Computed values

Crystal & Space group & Method & Width of the hyperbolic region [eV] & Mean interband ε″ (800–2500 nm) \\
\hline
Sr2MgAg4Zn3 & P-4m2 & r²SCAN & 0.00 & 41 \\
tetragonal Sc3Ir2Au & P4/mmm & r²SCAN & 0.00 & 37 \\
rhombohedral Y3Pd7Au2 & R-3m & r²SCAN & 0.00 & 50 \\
tetragonal YNiSi & I41md & r²SCAN & 0.00 & 34 \\
trigonal Ca3Pd2Zn2P4 & P-3m1 & r²SCAN & 0.47 & 5.1 \\
rhombohedral PtBi2S & R-3m & r²SCAN & 0.00 & 39 \\
CaPd5In2 & I4/mmm & r²SCAN & 0.00 & 30 \\
tetragonal CaCu2Zn2 & I4/mmm & r²SCAN & 0.00 & 38 \\